Calculated properties

Compound	Symmetry	Theory	Result
BaGa2MoS6	Pc	r2SCAN	cell volume (80 atoms) 2030 Å³; volume per atom 25.37 Å³
IrSi2	Fm-3m	PET-OMAD-S (machine-learned potential)	cell volume (Z = 4) 182.5 Å³
cubic Rn	Im3̄m	r2SCAN+D3(BJ)	cell volume V (2 atoms) 135.9 Å³; volume per atom 67.97 Å³
scheelite strontium tungstate	-	sX-LDA	unit-cell volume 330.9 Å³; number of atoms in the cell 24; volume per atom 13.79 Å³
rhombohedral Co1 Ni2 Ru2 Si10	R3m	vdW-DF-C09	conventional cell volume (hexagonal axes, 45 atoms) 626.1 Å³; volume per atom 13.91 Å³
tetragonal B1 Mn3	I4̄	r2SCAN	unit cell volume 326.4 Å³; number of atoms in the cell 32
cubic Cu5 Ti1	F4̄3m	OFR2	volume of the unit cell 296.4 Å³; number of atoms in the cell 24
monoclinic Mo1 N1 Ti1	C2/c	PET-OMAD-S (machine-learned potential)	cell volume (Z = 4) 141.0 Å³; volume per atom 11.75 Å³
trigonal Mo4 S1 Se9 Ti1	P3m1	rVV10	cell volume V (Z = 1) 316.7 Å³; volume per atom 21.12 Å³
monoclinic Ge1 Hf2 O6	C2	MACE-MPA-0+D3(BJ) (machine-learned potential)	cell volume 347.6 Å³; number of formula units Z 2
monoclinic Ag1 Al1 Cu1	P2₁/m	MACE-MPA-0 (machine-learned potential)	unit-cell volume (6 atoms) 89.02 Å³
orthorhombic Al1 Mn1 O5 Sr2	Ima2	r2SCAN	cell volume (36 atoms) 469.4 Å³; volume per atom 13.04 Å³